DFT results

NaMgF3 (Cmcm)
functional: r²SCAN, of the electrons alone, at long wavelengths
refractive index: 1.385
birefringence Δn: 0.009
experiment: NaMgF3 (neighborite): refractive index 1.364 (at 589 nm, single value for anisotropic crystal); NaMgF3 (neighborite, Pnma): size of the birefringence 0.003 (at 589 nm)

TiO2 (No. 62)
functional: r²SCAN, of the electrons alone, at long wavelengths
refractive index: 2.585
birefringence Δn: 0.169
experiment: TiO2 (anatase, I41/amd): refractive index 2.554 (at 589 nm); TiO2 (rutile, P42/mnm): size of the birefringence 0.287 (at 589 nm)